1. tetragonal Ag4MnTe4 in I-42m: r2SCAN+rVV10 heat capacity at 50 K and constant volume 122.4 J/(mol K), heat capacity at 100 K and constant volume 185.4 J/(mol K), heat capacity at 200 K and constant volume 213.3 J/(mol K), heat capacity at 298 K and constant volume 219.6 J/(mol K), heat capacity at 600 K and constant volume 223.2 J/(mol K), heat capacity at 1000 K and constant volume 224.1 J/(mol K)
2. monoclinic Ti2Ta3W2 in C2/m: r2SCAN E above hull 69 meV atom⁻¹, cohesive energy of the solid 7.02 eV/atom, electronic density of states at the Fermi level N(EF) 1.15 per eV per atom, band-structure Sommerfeld coefficient γ_band 18.97 mJ/(mol K²), theoretical density 14.02 g/cm3, formation enthalpy with spin-orbit coupling 0.005 eV/atom
3. monoclinic Sc2PdGe3 in Cm: r2SCAN E above hull 114 meV atom⁻¹, cohesive energy of the solid 4.65 eV/atom, electronic density of states at the Fermi level N(EF) 0.54 per eV per atom, band-structure Sommerfeld coefficient γ_band 7.68 mJ/(mol K²), theoretical density 6.41 g/cm3
4. monoclinic SrFeAl11 in C2/m: r2SCAN E above hull 59 meV atom⁻¹, cohesive energy of the solid 3.65 eV/atom, electronic density of states at the Fermi level N(EF) 0.38 per eV per atom, band-structure Sommerfeld coefficient γ_band 11.7 mJ/(mol K²), theoretical density 3.28 g/cm3
5. monoclinic La3Pd4Zn2 in C2/m: r2SCAN E above hull 11 meV atom⁻¹, cohesive energy of the solid 4.23 eV/atom, electronic density of states at the Fermi level N(EF) 0.62 per eV per atom, band-structure Sommerfeld coefficient γ_band 13.14 mJ/(mol K²), theoretical density 8.10 g/cm3
6. rhombohedral CaPd4In2Ga in R-3m: r2SCAN E above hull 75 meV atom⁻¹, cohesive energy of the solid 3.91 eV/atom, electronic density of states at the Fermi level N(EF) 0.33 per eV per atom, band-structure Sommerfeld coefficient γ_band 6.16 mJ/(mol K²), theoretical density 8.81 g/cm3
7. BaPt2Bi2 in P21/m: r2SCAN+rVV10 E above hull 0.0 meV atom⁻¹, cohesive energy of the solid 4.60 eV/atom, electronic density of states at the Fermi level N(EF) 0.50 per eV per atom, band-structure Sommerfeld coefficient γ_band 5.95 mJ/(mol K²), theoretical density 12.09 g/cm3, formation enthalpy with spin-orbit coupling -0.607 eV/atom
8. orthorhombic Co2TaTe2 in Pnma: r2SCAN+rVV10 E above hull 52 meV atom⁻¹, cohesive energy of the solid 4.92 eV/atom, electronic density of states at the Fermi level N(EF) 0.29 per eV per atom, band-structure Sommerfeld coefficient γ_band 3.45 mJ/(mol K²), theoretical density 9.31 g/cm3, formation enthalpy with spin-orbit coupling -0.254 eV/atom
9. Y3IrNi2Al3 in P-62m: PBEsol+DMFT Sommerfeld parameter γ 15.300 mJ/(mol K²)
10. triclinic Mo6O11 in P-1: r2SCAN+U E above hull 43 meV atom⁻¹, electronic density of states at the Fermi level N(EF) 0.07 per eV per atom, band-structure Sommerfeld coefficient γ_band 2.7 mJ/(mol K²), theoretical density 6.22 g/cm3
11. monoclinic K2S2O7 in C2/c: r2SCAN heat capacity at 50 K and constant volume 57 J/(mol K), heat capacity at 100 K and constant volume 104 J/(mol K), heat capacity at 200 K and constant volume 154 J/(mol K), heat capacity at 298 K and constant volume 187 J/(mol K), heat capacity at 600 K and constant volume 236 J/(mol K), heat capacity at 1000 K and constant volume 258 J/(mol K)
12. K4UO2(PO4)2 in P42/nmc: r2SCAN entropy of lattice vibrations at 50 K 51 J/(mol K), entropy of lattice vibrations at 100 K 151 J/(mol K), entropy of lattice vibrations at 200 K 311 J/(mol K), entropy of lattice vibrations at 298 K 428 J/(mol K), entropy of lattice vibrations at 600 K 673 J/(mol K), entropy of lattice vibrations at 1000 K 877 J/(mol K)
13. a-In0.92Sn0.08O1.54: r2SCAN+rVV10 (remark: a learned potential made the glass) vibrational entropy at 300 K 2.67 k_B per atom, ZPVE 60.4 meV atom⁻¹
14. monoclinic Ca5Ga4 in C2/m: r2SCAN E above hull 33 meV atom⁻¹, cohesive energy of the solid 2.89 eV/atom, electronic density of states at the Fermi level N(EF) 0.58 per eV per atom, band-structure Sommerfeld coefficient γ_band 12.24 mJ/(mol K²), theoretical density 3.24 g/cm3
15. orthorhombic MoPO4 in Cmcm: r2SCAN+U heat capacity at 50 K and constant volume 10.2 J/(mol K), heat capacity at 100 K and constant volume 34.8 J/(mol K), heat capacity at 200 K and constant volume 73.2 J/(mol K), heat capacity at 298 K and constant volume 96.6 J/(mol K), heat capacity at 600 K and constant volume 129.0 J/(mol K), heat capacity at 1000 K and constant volume 141.0 J/(mol K)
16. a-Zr0.53Al0.47O1.765: r2SCAN+rVV10 (remark: a learned potential made the glass) vibrational entropy at 300 K 1.95 k_B per atom, ZPVE 78.1 meV atom⁻¹
17. rhombohedral Ca2Y2Au3 in R-3m: r2SCAN E above hull 97 meV atom⁻¹, cohesive energy of the solid 3.97 eV/atom, electronic density of states at the Fermi level N(EF) 0.71 per eV per atom, band-structure Sommerfeld coefficient γ_band 11.69 mJ/(mol K²), theoretical density 7.69 g/cm3, formation enthalpy with spin-orbit coupling -0.758 eV/atom
18. rhombohedral Y2Ir3Al in R-3m: r2SCAN E above hull 0.0 meV atom⁻¹, cohesive energy of the solid 6.52 eV/atom, electronic density of states at the Fermi level N(EF) 0.47 per eV per atom, band-structure Sommerfeld coefficient γ_band 6.66 mJ/(mol K²), theoretical density 12.14 g/cm3, formation enthalpy with spin-orbit coupling -0.974 eV/atom
19. Y10Sn3As3 in P-62m: r2SCAN E above hull 86 meV atom⁻¹, cohesive energy of the solid 4.75 eV/atom, electronic density of states at the Fermi level N(EF) 0.57 per eV per atom, band-structure Sommerfeld coefficient γ_band 21.3 mJ/(mol K²), theoretical density 5.79 g/cm3, formation enthalpy with spin-orbit coupling -1.029 eV/atom
20. a-SiBCaOxNy (Si:B:Ca = 66:27:7, O:N = 81:19): r2SCAN+rVV10 (remark: a learned potential made the glass) vibrational entropy at 300 K 1.55 k_B per atom, ZPVE 111 meV atom⁻¹
21. monoclinic FeSbS in P21/c: PET-OMAD-S (machine-learned potential) lowest optical phonon frequency at Γ (imaginary shown as negative) 104.0 cm^-1, average linear CTE at 300 K 9.025 10⁻⁶/K, heat-capacity-weighted average of the mode Grüneisen parameters at 300 K 1.561, heat capacity Cp at 300 K 66.63 J/(mol K), standard entropy at 298.15 K 73.08 J/(mol K)
22. BaCaAgZn in Amm2: r2SCAN E above hull 49 meV atom⁻¹, cohesive energy of the solid 2.33 eV/atom, electronic density of states at the Fermi level N(EF) 0.71 per eV per atom, band-structure Sommerfeld coefficient γ_band 6.68 mJ/(mol K²), theoretical density 4.56 g/cm3
23. rhombohedral NiPS3 in R-3: r2SCAN+rVV10 entropy of lattice vibrations at 50 K 0.19 k_B per atom, entropy of lattice vibrations at 100 K 0.77 k_B per atom, entropy of lattice vibrations at 200 K 2.00 k_B per atom, entropy of lattice vibrations at 298 K 2.95 k_B per atom, entropy of lattice vibrations at 600 K 4.86 k_B per atom, entropy of lattice vibrations at 1000 K 6.35 k_B per atom
24. cubic Ti6Cd2C in Fm-3m, lattice parameters set to Ti6Al2C values: PBEsol+DMFT Sommerfeld parameter γ 46.791 mJ/(mol K²)